DFT results

formula, symmetry, theory, result
Ta2Zr2MoP5, P-6m2, AM05, unit cell volume (10 atoms) 161.3 Å³
monoclinic Ag2SeI6, "C2/m, monoclinic", r²SCAN+rVV10, volume of the conventional unit cell 647.1 Å³; number of formula units Z 2